Simulation summary

Rh2CaB2 [Fddd], element: Rh by r²SCAN, with a core hole → average Rh 3d5/2 binding energy (core-hole method) 307.97 eV, maximum Rh 3d5/2 BE difference between sites 0.00 eV
Rh2AlSi2 [P-3m1], element: Rh by r²SCAN, with a core hole → average Rh 3d5/2 binding energy (core-hole method) 307.62 eV, maximum Rh 3d5/2 BE difference between sites 0.00 eV